Simulation summary

Ba₂PdS₃ (space group Immm)
functional: r2SCAN+rVV10
Ba-site Vzz: -4.11 ×10²¹ V/m²
Ba-site field-gradient asymmetry parameter: 0.86
size of the Ba NMR quadrupolar coupling CQ: 23.5 MHz
highest-frequency Ba NQR line: 13.1 MHz

Sc₃O₄ (space group Cmmm)
functional: PBEsol
enthalpy of formation: -3.37 eV atom⁻¹

YAgAu₂Al₂ (space group P-3m1)
functional: r²SCAN
free-carrier plasma frequency: 5.67 eV
RMS Fermi velocity: 7.77 ×10⁵ m/s
resistivity–mean free path product (ρλ): 12.5 ×10⁻¹⁶ Ω m²
lowest Drude plasma frequency: 4.41 eV
ħω_p (max): 6.20 eV
resistivity–mean free path product along the best axis: 11.0 ×10⁻¹⁶ Ω m²

Ag₂ZnIn₂S₅ (space group Cm), V_S, site 2a at 0.71 0 0.47, in the growth that favours it most
functional: r2SCAN with HSE06 band edges
ΔEf(q = +2) with the Fermi energy at the VBM: 0.98 eV
ΔEf(q = 0) with the Fermi energy at the VBM: 1.10 eV
ΔEf(q = -1) with the Fermi energy at the VBM: 2.24 eV
ΔEf(q = -2) with the Fermi energy at the VBM: 3.82 eV

UP2S7 (space group Fddd), at 300 K
functional: r2SCAN+rVV10
phonon frequency below which 50% of the heat is carried: 24 1/cm
phonon frequency below which 90% of the heat is carried: 56 1/cm

SrMnP2O7 (space group P21/c), at 300 K
functional: r2SCAN+U
κL: 2.1 W m⁻¹ K⁻¹
isotopically pure κph: 2.1 W m⁻¹ K⁻¹
κL at 100 nm grain size: 1.7 W m⁻¹ K⁻¹
thermal diffusivity α (lattice only): 1.0 mm²/s
isochoric volumetric heat capacity: 2.11 MJ/(m³ K)
heat-capacity-weighted anharmonic phonon linewidth as a percentage of frequency: 2.3

Sc5ZrAs6 (space group C2/m)
functional: r²SCAN
single-crystal elastic constant C46: 19.2 GPa

B₂SeS₂ (space group Cc)
functional: r2SCAN+rVV10
mass per unit volume: 3.68 g/cm3
formation energy with respect to competing phases: 86 meV/atom
E_coh per atom: 4.60 eV atom⁻¹

boron carbide (B₄C) (space group Cm)
functional: HSE06
calculated band gap: 3.80 eV
measured: B4C (icosahedral, R-3m): band gap 2.0 eV

LaIr₄Ge₂ (space group P4₂/mnm)
functional: r²SCAN
atomic volume: 17.1 Å³/atom

low clinoenstatite magnesium metasilicate, CB electrons
functional: r2SCAN + SOC
maximum power factor divided by relaxation time at 300 K: 2.8 ×10¹⁰ W/(m K² s)
maximum power factor divided by relaxation time at 600 K: 7.6 ×10¹⁰ W/(m K² s)
maximum power factor divided by relaxation time at 900 K: 14 ×10¹⁰ W/(m K² s)

Zn₂Sc₂O₅ (space group P2₁/c)
functional: r²SCAN
magnetic moment per atom: 0.00 μB per atom

CsKIn2Sb8 (space group C2)
functional: perturbation theory (r2SCAN)
ε∞ used in AMSET: 10.8

Sc₃Fe₂Ga₆ (space group Pnma)
functional: r²SCAN
Sc 3d contribution to N(EF) in states per eV per Sc atom: 0.62
Fe 3d contribution to N(EF) in states per eV per Fe atom: 0.74
Ga 4s contribution to N(EF) in states per eV per Ga atom: 0.024
Ga 4p contribution to N(EF) in states per eV per Ga atom: 0.20

Sc3GaO6 (space group R-3)
functional: r²SCAN
elastic shear modulus: 86 GPa
Young modulus: 223 GPa

half-Heusler ErPdSb
functional: r²SCAN
⟨q_Bader⟩(Er): 1.67 e
⟨q_Bader⟩(Pd): -1.04 e
⟨q_Bader⟩(Sb): -0.63 e

Sc₄Co₂RhGa (space group R-3m)
functional: r²SCAN
remark: metallic, and in good metals electrons carry most of the heat
B/G: 1.71
compressional wave velocity: 5.68 km/s
shear sound velocity: 3.26 km/s
Debye velocity: 3.62 km/s
Debye temperature (ΘD): 420 K
minimum phonon thermal conductivity: 1.0 W m⁻¹ K⁻¹

C₂₆H₂₆Br₂N₂S₃ (space group P-1)
functional: PBEsol+D3(BJ)
remark: doubtful: it includes the strain energy of another functional's geometry
enthalpy of formation: -0.03 eV atom⁻¹

LaTiTaGe₂ (space group I-4m2)
functional: r²SCAN
free-carrier plasma frequency: 3.37 eV
RMS Fermi velocity: 3.79 ×10⁵ m/s
resistivity–mean free path product (ρλ): 16.9 ×10⁻¹⁶ Ω m²
lowest Drude plasma frequency: 2.92 eV
ħω_p (max): 3.57 eV
resistivity–mean free path product along the best axis: 15.2 ×10⁻¹⁶ Ω m²

chalcopyrite silver aluminium selenide
functional: PBEsol
median optical transition energy: 4.912 eV

BaZnSi₃O₈ (space group P-1), holes
functional: r2SCAN + SOC
remark: The holes are so heavy that they may hop rather than move in bands, which the calculation assumes
S (300 K, doping 1e+18 cm⁻³): 759 uV/K
S (300 K, doping 1e+19 cm⁻³): 560 uV/K
S (300 K, doping 1e+20 cm⁻³): 362 uV/K
S (300 K, doping 1e+21 cm⁻³): 167 uV/K

LuSbO₄ (space group Cmmm), on the lattice of ScSbO4
functional: vdW-DF-cx
calculated minimum vertical band gap: 1.717 eV

Fe₂CoPdNi₄ (space group P4/mmm)
functional: HSE06
calculated band gap: 0.00 eV

Cu4CdZnSn2S8 (space group P-42m), Zn on Cu's site
functional: r2SCAN with HSE06 band edges
(1+/0) charge transition level above the VBM: 1.12 eV
(1+/0) charge transition level below the CBM: 0.01 eV

SrBiVO₅ (space group P-1)
functional: r²SCAN
hole effective mass at 6° from the b axis: 1.1 mₑ
effective mass of holes at 9° to the a-axis: 4.4 mₑ
hole mass 9° off the ab-plane normal: 6.3 mₑ

Rb₃VTe₃Se (space group R3m)
functional: r2SCAN+rVV10
effective mass of electrons in the (001) plane: 1.2 mₑ
effective mass of electrons along the crystallographic c axis: 2.1 mₑ

BaW2TeO9 (space group P21), (001) surface, ending in Ba over O, from the bulk band edges
functional: r²SCAN
surface ionization potential: 5.87 eV

ScZrRhIr (space group F-43m)
functional: r²SCAN
unscreened intraband plasma energy: 5.37 eV
position of the lowest plasmon resonance: 12.47 eV
localized surface plasmon resonance quality factor −ε1/ε2 at 633 nm: 0.20
percentage of solar radiation absorbed by an opaque slab: 42 %
fraction of daylight transmitted by a 10-nm-thick film: 40 %
interband ε2 averaged over 800–2500 nm: 32

NbFeCoIr (space group Pmmm)
functional: r²SCAN
N(EF): 0.64 per eV per atom

YPt₂Al (space group P6₃/mmc)
functional: HSE06
N(E) within ~0.2 eV of EF: 0.483 states/eV per atom

Ta₂Co₃Ni₃ (space group Pmmm)
functional: r²SCAN
elastic shear modulus: 127 GPa
Young modulus: 326 GPa
Poisson's ratio: 0.28
mass per unit volume: 12.5 g/cm3
bulk modulus under hydrostatic loading: 251 GPa
universal elastic anisotropy index: 0.41

LaCo₂Ag (space group P4/mmm)
functional: SCAN+rVV10
remark: doubtful: it relaxed to a cell whose proportions differ from the given one's by over 8%
magnetic moment per atom: 0.70 μB per atom